First-principles data

## TlPd5As [P4/mmm]
DFT-HSE06 results
unit-cell volume (Z = 1): 114.9 Å³